DFT results

According to DFT-r2SCAN, KFeAs (space group P4/nmm, No. 129) has a unit cell volume of 138.2 Å³ and a number of formula units Z of 2.
According to PET-OMat-S+D3(BJ) (machine-learned potential), COS (space group R3m, No. 160) has a unit cell volume (hexagonal axes, Z = 3) of 191.9 Å³ and a volume per atom of 21.33 Å³.
At the BLYP level, CdHgSe<sub>2</sub> (space group R3m, No. 160) shows a unit cell volume (hexagonal axes) of 770.6 Å³, a number of formula units Z of 6 and a volume per atom of 32.11 Å³.
According to r2SCAN+rVV10, TlTaW<sub>2</sub>Se<sub>6</sub> (space group P-62m, No. 189) has a unit-cell volume of 247.4 Å³ and a number of formula units Z of 1.
At the EAM (force field) level, Ta<sub>2</sub>Mo (space group P4/nmm, No. 129) shows a unit cell volume (Z = 2) of 102.5 Å³.
At the revPBE+D3 level, Ga4SnS7 (space group Pc) (remark: D3 may have made this false) shows a cell volume V of 539.8 Å³, a number of atoms in the cell of 24 and a volume per atom of 22.49 Å³.
At the SevenNet-l3i5 (machine-learned potential) level, Hf<sub>2</sub>ZrSiO<sub>8</sub> (space group Amm2, No. 38) shows a volume of the conventional unit cell (24 atoms) of 268.9 Å³.
At the DFT-PBEsol level, VMoSi<sub>4</sub> (space group F222, No. 22) shows a conventional cell volume of 310.3 Å³ and a number of atoms in the cell of 24.
At the DFT-PBEsol level, BC8 Ge shows a cell volume V of 334.1 Å³ and a number of atoms in the cell of 16.
At the DFT-r2SCAN level, FeCo<sub>6</sub>Ge<sub>3</sub> (space group P2<sub>1</sub>/m, No. 11) shows a volume of the conventional unit cell (Z = 2) of 234.4 Å³.
At the DFT-PBEsol level, Li<sub>2</sub>PtF<sub>6</sub> (space group P4<sub>2</sub>/mnm, No. 136) shows a cell volume V of 198.1 Å³ and a number of formula units Z of 2.
At the MACE-MPA-0+D3(BJ) (machine-learned potential) level, Bi<sub>4</sub>Te<sub>3</sub> (space group R-3m, No. 166) shows a unit cell volume (hexagonal axes) of 1442 Å³, a number of formula units Z of 6 and a volume per atom of 34.32 Å³.
According to DFT-PBEsol, ScNaInHg (space group P4/nmm, No. 129) has a conventional cell volume (8 atoms) of 175.6 Å³.
According to LAK, BeZn<sub>2</sub>Se<sub>2</sub>Te (space group P3m1, No. 156) has a conventional cell volume (6 atoms) of 141.9 Å³.
At the PET-OMat-S (machine-learned potential) level, NaScTe2 (space group R-3m) shows a unit-cell volume (hexagonal axes) of 352.9 Å³ and a number of formula units Z of 3.
At the DFT-PBEsol level, Zn2SnSiAs3P (space group P1) shows a conventional cell volume of 179.1 Å³ and a number of formula units Z of 1.
According to LAK, gamma-MgAgSb has a volume of the conventional unit cell of 291.7 Å³, a number of formula units Z of 4 and a volume per atom of 24.30 Å³.
At the rigid-ion Morse (force field) level, θ-Al<sub>2</sub>O<sub>3</sub> (space group C2/m, No. 12) shows a unit cell volume of 178.7 Å³ and a number of atoms in the cell of 20.
According to DFT-HSE06, TmIn(BO3)2 (space group R-3) has a unit cell volume (hexagonal axes) of 327.6 Å³ and a number of atoms in the cell of 30.
According to bond-order (force field), CdZnTe<sub>2</sub> (space group Pmm2, No. 25) has a volume of the unit cell of 367.3 Å³, a number of atoms in the cell of 12 and a volume per atom of 30.61 Å³.
According to DFT-HSE06, NaLiCu<sub>2</sub>Te<sub>2</sub> (space group R3m, No. 160) has a unit cell volume (hexagonal axes) of 391.0 Å³ and a number of formula units Z of 3.
At the mBEEF level, ZnHg4S4Te (space group I-4) shows a unit cell volume of 526.3 Å³ and a number of formula units Z of 2.
According to HSE12s, Ta<sub>5</sub>Fe (space group P4/mmm, No. 123) (remark: doubtful: it relaxed to a cell whose proportions differ from the given one's by over 8%) has a conventional cell volume of 105.5 Å³ and a number of atoms in the cell of 6.
At the DFT (LDA) level, BP (space group P-6m2, No. 187) shows a unit cell volume (Z = 2) of 61.92 Å³.